Simulation summary

Task: estimate the r2SCAN+rVV10 result for a (110) slab of chalcopyrite-ordered GaSb0.5As0.5 (terminated by Ga over SbAs, from the bulk band edges).
Answer: surface IP 4.86 eV

Task: estimate the HSE06 hybrid DFT result for a (10-10) slab of SrMoAsO6 in P312, no. 149 (terminated by 2 O over Sr, from the bulk band edges).
Answer: surface IP 4.43 eV